## CaSi on top of α-Ga2O3(0001)
r2SCAN results
interface energy: -3.28 J/m²

## hexagonal ZnCaGe [P-6m2], (10-10) facet, terminated by a half-occupied layer of Ca over ZnGe2 and, on the other side, terminated by a half-occupied layer of Ca over Zn2Ge
r2SCAN results
mean surface energy: 1.22 J/m²
mean tensile surface stress averaged over directions: 0.1 N/m

## Ga0.6Sr0.4O1.3/GaN insulator-semiconductor interface
dielectric-dependent PBE0 results
remark: a learned potential made the glass
calculated insulator gap: 5.011 eV

## orthorhombic Cu2SnTe3(010) deposited on orthorhombic BaSiO3(001)
r²SCAN+rVV10 results
shortest distance across: 1.93 Å
interface dipole: 1.47 eV